First-principles data

Ba2MgBr6 (P21/c) was studied in HSE06, where its calculated direct gap E$_g$^dir equals 5.71 eV, its calculated E$_g$^SOC equals 5.56 eV and its calculated spin-orbit-corrected direct band-gap energy equals 5.56 eV.

Mn3Zn22 (C2/m) was studied in r2SCAN, where its number of electrons in occupied 3d states per Mn atom equals 6.0, its occupied Mn 3d band center relative to the Fermi level equals -2.66 eV, its number of electrons in occupied 3d states per Zn atom equals 10 and its occupied Zn 3d band center relative to the Fermi level equals -7.77 eV.

CuGa$_2$AsS$_2$ (I$\bar{4}$m2, no. 119) was studied in r²SCAN+SOC, where its r²SCAN energy gap with spin-orbit interaction equals 0.40 eV.

Within r2SCAN, the (112) surface of Ir2HfIn (I4/mmm) is found to have a specific surface energy of 1.73 J m-2.

Within r2SCAN, Mo$_5$Pt$_4$ (I4/mmm, no. 139) is found to have a volume-normalized absorption cross section of a small nanosphere in water (400–700 nm) of 9.3 μm²/μm³ and a volume-normalized absorption cross section of a small nanosphere in water (700–1350 nm) of 3.0 μm²/μm³.

KNa$_2$SbSe$_3$S (Cm, no. 8) was studied in PET-MAD-S 1.6 (machine-learned potential) (remark: without LO-TO splitting), where its top zone-centre optical mode equals 364 1/cm.

Within r²SCAN+rVV10 with HSE06 band edges, the NaScO$_2$(10$\bar{1}$4)/ScAlN$_2$(010) [wurtzite (10-10)] heterointerface is found to have a VBM of NaScO$_2$ relative to ScAlN$_2$ of -2.14 eV and a CBM of NaScO$_2$ relative to ScAlN$_2$ of -0.56 eV.

Within r2SCAN, PdCuZn$_3$ (Pnma, no. 62) is found to have an unscreened Drude plasma energy of 7.38 eV, a smallest principal Drude plasma energy ħω_p of 7.03 eV, a lowest plasmon frequency of 12.58 eV, a localized surface plasmon resonance quality factor −ε$_1$/ε$_2$ at 633 nm of 2.5, an absorptance averaged over the solar spectrum in the opaque limit of 22 % and a luminous transmittance of a 10 nm thick film of 47 %.

Within r2SCAN, reidite-type HfSiO$_4$ (001) is found to have a surface ionisation energy of 7.77 eV.

Within r²SCAN+U, Ti$_3$SiO$_8$ (P2$_1$/c, no. 14) is found to have a volume per atom of 9.8 Å³/atom.

Within HSE06, S on O's site next to Zr on Hf's site in monoclinic HfO2 (P21/c) (remark: S_O–Zr_Hf(+6) has rearranged away from the named sites; S_O–Zr_Hf(+6) may not be converged) is found to have a metastable trap level E$_t$ − E$_v$ (6+/5+) of 1.50 eV and a metastable trap depth E$_c$ − E$_t$ (6+/5+) of 4.18 eV.

HgCdTe$_2$ (Cm, no. 8) was studied in r²SCAN+rVV10 and r²SCAN, where its stiffness coefficient c$_{11}$ equals 64.8 GPa, its stiffness coefficient c$_{12}$ equals 30.9 GPa, its stiffness coefficient c$_{13}$ equals 34.7 GPa, its stiffness coefficient c$_{22}$ equals 60.8 GPa, its stiffness coefficient c$_{23}$ equals 35.1 GPa and its stiffness coefficient c$_{33}$ equals 57.9 GPa.